PBEsol run on La5InS4 (I4/m, tetragonal) finished: volume of the conventional unit cell (20 atoms) = 525.0 Å³
r2SCAN run on Hf3VPt4 (I4mm, tetragonal) finished: volume of the unit cell = 281.0 Å³, number of atoms in the cell = 16
MACE-MPA-0 (machine-learned potential) run on rutile NbO2 (P4_2/mnm, tetragonal) finished: unit-cell volume (6 atoms) = 73.37 Å³
r2SCAN run on La2Ir3GaAl4 (P-4m2, tetragonal) finished: unit cell volume (Z = 1) = 191.8 Å³